DFT results

We ran DFT-r2SCAN on BaCa4Co2N4 in P4/ncc (at 600 K) and found that its κ$_{ph}$ ∥ a is 1.8 W/m·K, its lattice thermal conductivity along the b axis is 1.8 W/m·K and its lattice thermal conductivity κ$_l$ in the c direction is 2.9 W/m·K.

We ran r2SCAN+U on manganotantalite (Ta$_2$MnO$_6$) (calculated at 600 K) and found that its κ$_{ph}$ ∥ a is 2.4 W/m·K, its lattice thermal conductivity along the b axis is 2.6 W/m·K and its lattice thermal conductivity κ$_l$ in the c direction is 4.0 W/m·K.

We ran DFT-r2SCAN on InZn$_2$SbO$_6$ in R3, rhombohedral (calculated at 300 K) and found that its κ$_{ph}$ ∥ a is 5.3 W/m·K, its lattice thermal conductivity along the b axis is 5.3 W/m·K and its lattice thermal conductivity κ$_l$ in the c direction is 5.2 W/m·K.

When Fe(SeO4)F in P-1 (at 600 K) is calculated with r2SCAN+U, the lattice thermal conductivity (k$_L$) is 2.0 W/m·K, the phonon thermal conductivity of the isotopically pure crystal is 2.0 W/m·K, the lattice thermal conductivity at a grain size of 100 nm is 1.8 W/m·K, the phonon thermal diffusivity is 0.71 mm²/s, the heat capacity at constant volume (C$_v$) is 2.83 MJ/(m³ K) and the anharmonic phonon linewidth as a percentage of phonon frequency (weighted by heat capacity) is 5.8.